First-principles data

| formula | symmetry | functional | result |
|---|---|---|---|
| AlOBr | Pmmn | HSE06+D3 | unit-cell volume (6 atoms) 95.94 Å³ |
| PtPdAu₆ | P4/mmm | MACE-MPA-0 (machine-learned potential) | unit-cell volume (8 atoms) 139.0 Å³ |
| Bi2PbZrO6 | Pmm2 | MACE-MPA-0 (machine-learned potential) | unit-cell volume (10 atoms) 184.4 Å³; volume per atom 18.44 Å³ |
| Fe₄Co₂Al₃Si₃ | Imm2 | DFT-HSE06 | unit-cell volume (24 atoms) 251.0 Å³ |
| Nd₂Ni₂Sn | Immm | DFT-PBEsol | unit-cell volume (10 atoms) 206.6 Å³ |
| RhIrB₂ | C2/m | DFT-r2SCAN | unit-cell volume (Z = 4) 164.6 Å³; volume per atom 10.29 Å³ |
| Pb₃ZrHfSnO₉ | Pm | DFT-r2SCAN | unit-cell volume (15 atoms) 213.6 Å³; volume per atom 14.24 Å³ |
| D019 Ti₃In | - | PET-OMat-S (machine-learned potential) | unit-cell volume (8 atoms) 145.5 Å³; volume per atom 18.18 Å³ |
| GdBiTe₃ | R3m | r2SCAN+rVV10 | unit-cell volume (hexagonal axes) 523.2 Å³; number of formula units Z 3 |
| Ga₃Al₂As₂Sb₃ | R3m | DFT-HSE06 | unit-cell volume (hexagonal axes) 793.7 Å³; number of atoms in the cell 30 |
| Ni₂CuSn₄ | R3̄m | DFT-r2SCAN | unit-cell volume (hexagonal axes, Z = 3) 391.4 Å³ |
| HgZnSeS | Cc | DFT-r2SCAN | unit-cell volume 385.8 Å³; number of atoms in the cell 16 |
| LiYS₂ | R3̄m | DFT-PBEsol | unit-cell volume (hexagonal axes) 235.1 Å³; number of atoms in the cell 12 |
| CsInS₃ | P2₁/c | DFT-PBEsol | unit-cell volume 654.0 Å³; number of atoms in the cell 20 |
| Nb₃Te₄ | P6₃/m | DFT-PBE | unit-cell volume 370.2 Å³; number of formula units Z 2 |
| Bi₉Te | R3m | r2SCAN+rVV10 | unit-cell volume (hexagonal axes, Z = 3) 1043 Å³ |
| HfB₁₂ | Fm3̄m | DFT-PBEsol | unit-cell volume (Z = 4) 397.2 Å³; volume per atom 7.638 Å³ |
| Sn₃Ge₂Si | P3m1 | revPBE | unit-cell volume (Z = 1) 181.3 Å³ |
| GaAlB₂N₄ | Cm | MACE-MPA-0 (machine-learned potential) | unit-cell volume 134.4 Å³; number of atoms in the cell 16 |
| Sr₃Al₃Si₂SbO₁₄ | P321 | DFT-PBEsol | unit-cell volume 292.3 Å³; number of atoms in the cell 23 |
| NaLi₂AlF₆ | R3̄ | r2SCAN0 | unit-cell volume (hexagonal axes, 30 atoms) 304.7 Å³ |
| scheelite-type SrMoO₄ | I4₁/a | DFT-r2SCAN | unit-cell volume 350.9 Å³; number of atoms in the cell 24 |
| ZrTiNbO₆ | P2₁/c | DFT-r2SCAN | unit-cell volume 786.2 Å³; number of formula units Z 8; volume per atom 10.92 Å³ |
| ScPb₂TaO₆ | Amm2 | SevenNet-l3i5 (machine-learned potential) | unit-cell volume 284.5 Å³; number of formula units Z 2 |
| hcp Pd | P63/mmc | DFT-PBE | unit-cell volume 31.11 Å³; number of atoms in the cell 2; volume per atom 15.55 Å³ |
| NbCrN | P4/nmm | OFR2 | unit-cell volume 65.75 Å³; number of atoms in the cell 6; volume per atom 10.96 Å³ |
| CaGeAs₂ | I4̄2d | DFT-PBEsol | unit-cell volume (Z = 4) 398.8 Å³ |
| PbSnSTe | R3m | DFT-PBE | unit-cell volume (hexagonal axes) 360.2 Å³; number of atoms in the cell 12; volume per atom 30.02 Å³ |
| Cs₂AgBiCl₆ double perovskite | Fm3̄m | r2SCANh | unit-cell volume 1264 Å³; number of formula units Z 4 |
| Li₂MoO₃(TeO₃) | P2₁/c | optB86b-vdW | unit-cell volume (40 atoms) 486.0 Å³; volume per atom 12.15 Å³ |
| Ba₂MnMoO₆ | P4/mmm | MACE-MPA-0 (machine-learned potential) | unit-cell volume 142.7 Å³; number of atoms in the cell 10; volume per atom 14.27 Å³ |
| Tl₃Sc₂CrS₆ | C2/m | DFT-r2SCAN | unit-cell volume (Z = 2) 538.1 Å³; volume per atom 22.42 Å³ |